Task: estimate the DFT (r2SCAN) result for Ag2TeF6 (space group P4_2/mnm).
Answer: average atomic basin volume of silver from Bader analysis 21.0 Å^3, average atomic basin volume of tellurium from Bader analysis 13.4 Å^3 and average atomic basin volume of fluorine from Bader analysis 16.3 Å^3

Task: estimate the DFT (r2SCAN) result for Y2NiPd (space group P21/m).
Answer: average atomic basin volume of yttrium from Bader analysis 16.6 Å^3, average atomic basin volume of nickel from Bader analysis 23.8 Å^3 and average atomic basin volume of palladium from Bader analysis 27.7 Å^3

Task: estimate the DFT (r2SCAN) result for Ti6Ba2O11N2 (space group Cm).
Answer: average atomic basin volume of barium from Bader analysis 23.7 Å^3, average atomic basin volume of titanium from Bader analysis 7.1 Å^3, average atomic basin volume of oxygen from Bader analysis 13.8 Å^3 and average atomic basin volume of nitrogen from Bader analysis 13.5 Å^3

Task: estimate the DFT (r2SCAN) result for In3Y2Sr (space group P4/mmm).
Answer: average atomic basin volume of strontium from Bader analysis 21.4 Å^3, average atomic basin volume of yttrium from Bader analysis 18.7 Å^3 and average atomic basin volume of indium from Bader analysis 37.6 Å^3

Task: estimate the r2SCAN+rVV10 result for Sn2SbSe (space group P4mm).
Answer: average atomic basin volume of tin from Bader analysis 25.0 Å^3, average atomic basin volume of antimony from Bader analysis 32.6 Å^3 and average atomic basin volume of selenium from Bader analysis 30.2 Å^3

Q: What does DFT (r2SCAN) give for RuPbF6 (space group P-1)?
A: The average atomic basin volume of lead from Bader analysis is 21.7 Å^3, the average atomic basin volume of ruthenium from Bader analysis is 10.5 Å^3 and the average atomic basin volume of fluorine from Bader analysis is 15.2 Å^3.

Task: estimate the r2SCAN+rVV10 result for Hg5TlBr11 (space group C2/m).
Answer: average atomic basin volume of thallium from Bader analysis 33.4 Å^3, average atomic basin volume of mercury from Bader analysis 23.5 Å^3 and average atomic basin volume of bromine from Bader analysis 34.1 Å^3

Task: estimate the DFT (r2SCAN) result for Co2Ho3Ge3 (space group Cmcm).
Answer: average atomic basin volume of holmium from Bader analysis 16.6 Å^3, average atomic basin volume of cobalt from Bader analysis 16.2 Å^3 and average atomic basin volume of germanium from Bader analysis 22.3 Å^3

Task: estimate the DFT (r2SCAN) result for PbUO8Se2 (space group Pmc2_1).
Answer: average atomic basin volume of lead from Bader analysis 23.6 Å^3, average atomic basin volume of uranium from Bader analysis 14.5 Å^3, average atomic basin volume of selenium from Bader analysis 17.2 Å^3 and average atomic basin volume of oxygen from Bader analysis 16.2 Å^3

Task: estimate the DFT (r2SCAN) result for LaPdAu2 (space group Cmcm).
Answer: average atomic basin volume of lanthanum from Bader analysis 20.7 Å^3, average atomic basin volume of palladium from Bader analysis 18.2 Å^3 and average atomic basin volume of gold from Bader analysis 23.2 Å^3

Q: What does DFT (r2SCAN) give for SnRh4Mg2Ge (space group P4/mmm)?
A: The average atomic basin volume of magnesium from Bader analysis is 4.9 Å^3, the average atomic basin volume of rhodium from Bader analysis is 19.3 Å^3, the average atomic basin volume of tin from Bader analysis is 16.3 Å^3 and the average atomic basin volume of germanium from Bader analysis is 14.1 Å^3.

Q: What does DFT (r2SCAN) give for ZnCu5 (space group C2/m)?
A: The average atomic basin volume of copper from Bader analysis is 11.8 Å^3 and the average atomic basin volume of zinc from Bader analysis is 11.8 Å^3.

Q: What does DFT (r2SCAN) give for Mn6Ge2N (space group P-4m2)?
A: The average atomic basin volume of manganese from Bader analysis is 12.2 Å^3, the average atomic basin volume of germanium from Bader analysis is 20.2 Å^3 and the average atomic basin volume of nitrogen from Bader analysis is 9.9 Å^3.

Q: What does r2SCAN+U give for MgMn6Nb4O18 (space group P3)?
A: The average atomic basin volume of magnesium from Bader analysis is 4.7 Å^3, the average atomic basin volume of manganese from Bader analysis is 9.3 Å^3, the average atomic basin volume of niobium from Bader analysis is 9.4 Å^3 and the average atomic basin volume of oxygen from Bader analysis is 13.5 Å^3.

Task: estimate the DFT (r2SCAN) result for AuYSr (space group P4/nmm).
Answer: average atomic basin volume of strontium from Bader analysis 25.2 Å^3, average atomic basin volume of yttrium from Bader analysis 19.5 Å^3 and average atomic basin volume of gold from Bader analysis 52.0 Å^3

Task: estimate the DFT (r2SCAN) result for ZnHgS2 (space group Pmn2_1).
Answer: average atomic basin volume of mercury from Bader analysis 24.1 Å^3, average atomic basin volume of zinc from Bader analysis 13.6 Å^3 and average atomic basin volume of sulfur from Bader analysis 26.2 Å^3

Q: What does DFT (r2SCAN) give for TiAl2Sr3O8 (space group P-3m1)?
A: The average atomic basin volume of strontium from Bader analysis is 16.3 Å^3, the average atomic basin volume of aluminum from Bader analysis is 3.5 Å^3, the average atomic basin volume of titanium from Bader analysis is 6.7 Å^3 and the average atomic basin volume of oxygen from Bader analysis is 15.0 Å^3.

Task: estimate the DFT (r2SCAN) result for NpNa3S4 (space group P2/c).
Answer: average atomic basin volume of sodium from Bader analysis 9.4 Å^3, average atomic basin volume of neptunium from Bader analysis 18.2 Å^3 and average atomic basin volume of sulfur from Bader analysis 33.7 Å^3

Task: estimate the r2SCAN+rVV10 result for C4H8AgN3S (space group P2_1/m).
Answer: average atomic basin volume of silver from Bader analysis 22.6 Å^3, average atomic basin volume of carbon from Bader analysis 9.8 Å^3, average atomic basin volume of nitrogen from Bader analysis 15.5 Å^3, average atomic basin volume of hydrogen from Bader analysis 5.4 Å^3 and average atomic basin volume of sulfur from Bader analysis 26.4 Å^3

Q: What does DFT (r2SCAN) give for NbSe4 (space group P4/mcc)?
A: The average atomic basin volume of niobium from Bader analysis is 13.0 Å^3 and the average atomic basin volume of selenium from Bader analysis is 25.2 Å^3.

Q: What does DFT (r2SCAN) give for Cs3Au3Ga (space group C2/m)?
A: The average atomic basin volume of cesium from Bader analysis is 40.5 Å^3, the average atomic basin volume of gold from Bader analysis is 38.1 Å^3 and the average atomic basin volume of gallium from Bader analysis is 20.9 Å^3.

Task: estimate the r2SCAN+rVV10 result for Ba4AuSb2 (space group R-3m).
Answer: average atomic basin volume of barium from Bader analysis 31.5 Å^3, average atomic basin volume of gold from Bader analysis 36.6 Å^3 and average atomic basin volume of antimony from Bader analysis 57.1 Å^3

Q: What does r2SCAN+rVV10 give for As2SeS2 (space group R-3m)?
A: The average atomic basin volume of arsenic from Bader analysis is 16.2 Å^3, the average atomic basin volume of selenium from Bader analysis is 22.9 Å^3 and the average atomic basin volume of sulfur from Bader analysis is 25.6 Å^3.

Task: estimate the DFT (r2SCAN) result for Ru2CoV (space group P4/mmm).
Answer: average atomic basin volume of vanadium from Bader analysis 9.0 Å^3, average atomic basin volume of cobalt from Bader analysis 11.2 Å^3 and average atomic basin volume of ruthenium from Bader analysis 15.2 Å^3

Q: What does DFT (r2SCAN) give for Ag4Pt3 (space group C2/m)?
A: The average atomic basin volume of platinum from Bader analysis is 17.5 Å^3 and the average atomic basin volume of silver from Bader analysis is 15.3 Å^3.

Q: What does r2SCAN+rVV10 give for Nb3CoSe8 (space group Pmm2)?
A: The average atomic basin volume of cobalt from Bader analysis is 10.9 Å^3, the average atomic basin volume of niobium from Bader analysis is 13.9 Å^3 and the average atomic basin volume of selenium from Bader analysis is 25.4 Å^3.

Task: estimate the DFT (r2SCAN) result for K2NaInH6 (space group Fm-3m).
Answer: average atomic basin volume of potassium from Bader analysis 21.1 Å^3, average atomic basin volume of sodium from Bader analysis 9.4 Å^3, average atomic basin volume of indium from Bader analysis 17.2 Å^3 and average atomic basin volume of hydrogen from Bader analysis 13.1 Å^3

Task: estimate the DFT (r2SCAN) result for Bi3Pd7 (space group C2/m).
Answer: average atomic basin volume of palladium from Bader analysis 17.3 Å^3 and average atomic basin volume of bismuth from Bader analysis 19.9 Å^3

Q: What does DFT (r2SCAN) give for Mg3Cs4F10 (space group Cmce)?
A: The average atomic basin volume of cesium from Bader analysis is 33.6 Å^3, the average atomic basin volume of magnesium from Bader analysis is 4.5 Å^3 and the average atomic basin volume of fluorine from Bader analysis is 15.5 Å^3.

Task: estimate the DFT (r2SCAN) result for pyrochlore yttrium zirconate.
Answer: average atomic basin volume of yttrium from Bader analysis 12.7 Å^3, average atomic basin volume of zirconium from Bader analysis 10.0 Å^3 and average atomic basin volume of oxygen from Bader analysis 14.1 Å^3

Q: What does DFT (r2SCAN) give for La6Rh2Ir (space group P21/c)?
A: The average atomic basin volume of lanthanum from Bader analysis is 30.2 Å^3, the average atomic basin volume of rhodium from Bader analysis is 33.4 Å^3 and the average atomic basin volume of iridium from Bader analysis is 32.1 Å^3.

Q: What does DFT (r2SCAN) give for Li4O6 (space group Cc)?
A: The average atomic basin volume of lithium from Bader analysis is 3.0 Å^3 and the average atomic basin volume of oxygen from Bader analysis is 13.4 Å^3.